DFT results

Compound & Space group & Method & Unit cell volume (12 atoms) [Å³] \\
\hline
SnSi2GeO8 & Pmmm & GGA-PBE & 116.5 \\